double perovskite NdO6Sr2Ta (at 300 K) was studied in DFT-r2SCAN, where its κph ∥ a equals 2.3 W/m·K, its LTC along the b-axis equals 2.3 W/m·K and its κL along c equals 2.2 W/m·K.
Within DFT-r2SCAN, MgGaON in Pca21 (at 300 K) is found to have a lattice thermal conductivity (kL) of 54 W/m·K, a monoisotopic lattice thermal conductivity of 57 W/m·K, a phonon thermal conductivity for a grain size of 100 nm of 23 W/m·K, a lattice contribution to the thermal diffusivity of 21 mm²/s, a volumetric heat capacity at constant volume of 2.55 MJ/(m³ K) and a heat-capacity-weighted mean anharmonic linewidth relative to frequency (%) of 0.43.